compound, space group, case, functional, remark, result
Hf₄Mo₃Mn₅, P6̄m2, -, r2SCAN, -, formation energy -0.2 eV per atom
Cs2H2TeSe, P1, -, r2SCAN, -, ω_max(Γ) of the simulation cell 2364 cm-1
Ba₂FeSbO₆, Fm3̄m, -, HSE06, -, theoretical band gap 3.4 eV
LuNbO₄, P2/c, at T = 300 K, r2SCAN, -, lattice heat conductivity 5.7 W m⁻¹ K⁻¹; isotopically pure lattice thermal conductivity 5.7 W m⁻¹ K⁻¹; lattice thermal conductivity at a grain size of 100 nm 4.2 W m⁻¹ K⁻¹; phonon thermal diffusivity Dph 2.1 mm²/s; CV per unit volume 2.67 MJ/(m³ K); heat-capacity-weighted anharmonic phonon linewidth as a percentage of frequency 2.3
K2TiBr4I2, C2/m, at 3 GPa, HSE06, -, theoretical minimum vertical band gap 2.158 eV; median ħω of optical transitions 6.754 eV
SrIrO₃, P1̄, -, r2SCAN, -, average volume of strontium atoms by Bader partitioning 15.6 Å^3; average volume of iridium atoms by Bader partitioning 12.2 Å^3; average volume of oxygen atoms by Bader partitioning 11.8 Å^3
Sr₂Rh₂Si, C2/c, -, r2SCAN, -, shortest Rh–Si distance 2.37 angstrom; shortest Sr–Rh distance 3.14 angstrom
BaAu2Si2, P4/nmm, -, r2SCAN, -, ρλ along the worst axis 28.8 ×10⁻¹⁶ Ω m²
AlB2-type ZrB2, P6/mmm, +1.5% shear strain between [0001] and [1-100], PBEsol, -, frequency of the lowest Γ-point optical mode (negative values denote imaginary frequencies) 452.9 cm-1; dimensionless electron–phonon coupling λel-ph 0.114; electronic MFP λe (T = 300 K) 50.29 nm
orthorhombic CaTiO3, Pnma, Ti 2p3/2 core level, HSE06, -, BE relative to the VBM 455.11 eV
Tl₃CrSb₃S₈, R3̄m, -, r2SCAN+rVV10, -, formation energy -0.4 eV per atom
ordered Hf₀.₅Ti₀.₅PdW, Imm2, under uniaxial strain of +2.25% in the [010] direction, r2SCAN, without LO-TO splitting, ω_max(Γ) 278 cm-1
ordered Hf₀.₅Ti₂.₅C₂, C2/m, -, r2SCAN, -, unscreened intraband plasma energy 2.22 eV; minimum Drude plasma frequency over polarization directions 1.77 eV; lowest plasmon energy ħω_pl 21.13 eV; solar energy absorption of an opaque layer 49 %; visible light transmittance of a 10 nm film 31 %; hyperbolic spectral bandwidth Δ(ħω) 0.00 eV
Ho3Ag4Sn4, Immm, "(100) surface, ending in Ho3Ag4Sn4 over Ho3Ag4Sn4", r2SCAN, -, surface formation energy 1.2 J/m²
PdTe4, Pmna, -, r2SCAN+rVV10, -, volume 28 Å³/atom
Bi₆HfO₈(PO₄)₂, C2, "interstitial O (Oᵢ), under the most favorable growth conditions for the defect", r2SCAN with HSE06 band edges, -, defect formation energy with EF halfway between the VBM and CBM 1.82 eV
amorphous Si81Mg19 oxide, -, -, r2SCAN with HSE06's shift, a learned potential made the glass, theoretical optical gap E_opt from Tauc extrapolation 6.735 eV; refractive index (633 nm) 1.519
Ba₂CuTaS₅, Cmc2₁, -, r2SCAN, -, N(EF) with SOC 0.10 per eV per atom
Au₄Zn₂Ga, Cmcm, -, r2SCAN, -, ħω_p 7.43 eV; RMS Fermi velocity 11.5 ×10⁵ m/s; ρλ 10.6 ×10⁻¹⁶ Ω m²; minimum unscreened plasma frequency 5.94 eV; Drude plasma energy (maximum over directions) 8.12 eV; ρλ along the most favorable axis 9.17 ×10⁻¹⁶ Ω m²
Ac₂Au₃Al₄Sn, P4̄m2, -, r2SCAN, -, formation energy -0.7 eV per atom
Cu₂SnTe₂S, Cmc2₁, -, r2SCAN, -, volume 26 Å³/atom
ordered Mg₀.₂₅Cd₀.₅Zn₀.₂₅O, R3m, -, HSE06, -, formation energy -1.5 eV per atom
Ce₅B₂N₆, C2/m, -, HSE06, -, theoretical band gap 0.0 eV
ZrPdAl, P-62m, -, r2SCAN, "metallic, and in good metals electrons carry most of the heat", "Pugh ratio (K/G) 2.31; longitudinal wave velocity 5.73 km s⁻¹; transverse sound velocity 3.00 km s⁻¹; average acoustic velocity 3.36 km s⁻¹; θ_Debye 384 K; κph,min 0.96 W m⁻¹ K⁻¹"